## B4 ZnO, Li–N complex (Li_i–N_O)
PBE0 results
E_bind (energy released on pairing) for N_O[0] + Li_i[+1] -> (N_O-Li_i)[+1]: 0.11 eV
E_bind (energy released on pairing) for N_O[−1] + Li_i[+1] -> (N_O-Li_i)[0]: 0.70 eV

## 4H-SiC, H–B complex (H_i–B_C)
DFT (r2SCAN) results
E_bind (energy released on pairing) for B_C[−1] + H_i[+1] -> (B_C-H_i)[0]: 1.69 eV
E_bind (energy released on pairing) for B_C[−1] + H_i[−1] -> (B_C-H_i)[−2]: -0.53 eV

## monoclinic Ga2O3, vacancy–Be complex (V_Ga–Be_Ga)
hybrid DFT (HSE06) results
remark: Be_Ga–v_Ga can rearrange into a lower defect; the host may rearrange around v_Ga(-2); v_Ga can rearrange into a lower defect
E_bind (energy released on pairing) for EF = Ev + Eg/2: -0.12 eV

## Mg1 O1 [Fm-3m], Ti–B complex (Ti_Mg–B_Mg)
DFT (r2SCAN) results
remark: B_Mg–Ti_Mg(-2) has rearranged away from the named sites; the host may rearrange around B_Mg–Ti_Mg(-2); some electrons of B_Mg–Ti_Mg(-2) may be the host's own; B_Mg–Ti_Mg can rearrange into a lower defect; some electrons of B_Mg(-2) may be the host's own
E_bind (energy released on pairing) for B_Mg[−2] + Ti_Mg[0] -> (B_Mg-Ti_Mg)[−2]: 1.65 eV

## monoclinic HfO2, Sn–Lu complex (Sn_Hf–Lu_Hf)
PBE0 results
E_bind (energy released on pairing) for Lu_Hf[+1] + Sn_Hf[0] -> (Lu_Hf-Sn_Hf)[+1]: 0.17 eV
E_bind (energy released on pairing) for Lu_Hf[0] + Sn_Hf[0] -> (Lu_Hf-Sn_Hf)[0]: 0.14 eV
E_bind (energy released on pairing) for Lu_Hf[−1] + Sn_Hf[0] -> (Lu_Hf-Sn_Hf)[−1]: 0.06 eV
E_bind (energy released on pairing) for Lu_Hf[−1] + Sn_Hf[−2] -> (Lu_Hf-Sn_Hf)[−3]: -0.34 eV

## α-Al2O3, Ca–C complex (Ca_Al–C_Al)
DFT (r2SCAN) results
remark: the host may rearrange around C_Al(-2)
E_bind (energy released on pairing) for C_Al[−2] + Ca_Al[−1] -> (C_Al-Ca_Al)[−3]: 0.14 eV

## alpha-GaN, Sc–C complex (Sc_Ga–C_Ga)
DFT (r2SCAN) results
E_bind (energy released on pairing) for C_Ga[+2] + Sc_Ga[0] -> (C_Ga-Sc_Ga)[+2]: 0.65 eV
E_bind (energy released on pairing) for C_Ga[+1] + Sc_Ga[0] -> (C_Ga-Sc_Ga)[+1]: 0.46 eV

## 2H-MoS2, O–O complex (O_S–O_S)
hybrid DFT (HSE06) results
E_bind (energy released on pairing) for O_S[0] + O_S[0] -> (O_S-O_S)[0]: 0.23 eV